KTbGeS4 in P21, holes / r2SCAN+SOC / Seebeck coefficient at 600 K and a carrier concentration of 1e+18 cm⁻³ 655 μV K⁻¹ / Seebeck coefficient at 600 K and a carrier concentration of 1e+19 cm⁻³ 457 μV K⁻¹ / Seebeck coefficient at 600 K and a carrier concentration of 1e+20 cm⁻³ 262 μV K⁻¹ / Seebeck coefficient at 600 K and a carrier concentration of 1e+21 cm⁻³ 96 μV K⁻¹
Na(H3PO4)(HSO4) in P21, No. 4, conduction-band electrons / HSE06+SOC / Seebeck coefficient at 600 K and a carrier concentration of 1e+18 cm⁻³ -500 μV K⁻¹ / Seebeck coefficient at 600 K and a carrier concentration of 1e+19 cm⁻³ -304 μV K⁻¹ / Seebeck coefficient at 600 K and a carrier concentration of 1e+20 cm⁻³ -128 μV K⁻¹
Y2VO4(PO4) in I-4m2, holes / r2SCAN+SOC / Seebeck coefficient at 600 K and a carrier concentration of 1e+18 cm⁻³ 812 μV K⁻¹ / Seebeck coefficient at 600 K and a carrier concentration of 1e+19 cm⁻³ 613 μV K⁻¹ / Seebeck coefficient at 600 K and a carrier concentration of 1e+20 cm⁻³ 416 μV K⁻¹ / Seebeck coefficient at 600 K and a carrier concentration of 1e+21 cm⁻³ 226 μV K⁻¹
AgBiMo2O8 in I-4, holes / r2SCAN+SOC (remark: The holes are so heavy that they may hop rather than move in bands, which the calculation assumes) / Seebeck coefficient at 600 K and a carrier concentration of 1e+18 cm⁻³ 832 μV K⁻¹ / Seebeck coefficient at 600 K and a carrier concentration of 1e+19 cm⁻³ 634 μV K⁻¹ / Seebeck coefficient at 600 K and a carrier concentration of 1e+20 cm⁻³ 435 μV K⁻¹ / Seebeck coefficient at 600 K and a carrier concentration of 1e+21 cm⁻³ 236 μV K⁻¹
K2LiAlP2 in Ibam, No. 72, p-type conduction / HSE06+SOC / Seebeck coefficient at 600 K and a carrier concentration of 1e+18 cm⁻³ 682 μV K⁻¹ / Seebeck coefficient at 600 K and a carrier concentration of 1e+19 cm⁻³ 483 μV K⁻¹ / Seebeck coefficient at 600 K and a carrier concentration of 1e+20 cm⁻³ 286 μV K⁻¹ / Seebeck coefficient at 600 K and a carrier concentration of 1e+21 cm⁻³ 109 μV K⁻¹
CsTmS2 in R-3m, holes / hybrid DFT (HSE06) / Seebeck coefficient at 600 K and a carrier concentration of 1e+18 cm⁻³ 671 μV K⁻¹ / Seebeck coefficient at 600 K and a carrier concentration of 1e+19 cm⁻³ 474 μV K⁻¹ / Seebeck coefficient at 600 K and a carrier concentration of 1e+20 cm⁻³ 280 μV K⁻¹ / Seebeck coefficient at 600 K and a carrier concentration of 1e+21 cm⁻³ 126 μV K⁻¹
CaZn2(PO4)2 in P-1, electrons / r2SCAN+SOC / Seebeck coefficient at 600 K and a carrier concentration of 1e+18 cm⁻³ -501 μV K⁻¹ / Seebeck coefficient at 600 K and a carrier concentration of 1e+19 cm⁻³ -305 μV K⁻¹ / Seebeck coefficient at 600 K and a carrier concentration of 1e+20 cm⁻³ -130 μV K⁻¹
Sr3TeSe2 in Immm, holes / HSE06+SOC / Seebeck coefficient at 600 K and a carrier concentration of 1e+18 cm⁻³ 537 μV K⁻¹ / Seebeck coefficient at 600 K and a carrier concentration of 1e+19 cm⁻³ 343 μV K⁻¹ / Seebeck coefficient at 600 K and a carrier concentration of 1e+20 cm⁻³ 176 μV K⁻¹ / Seebeck coefficient at 600 K and a carrier concentration of 1e+21 cm⁻³ 68 μV K⁻¹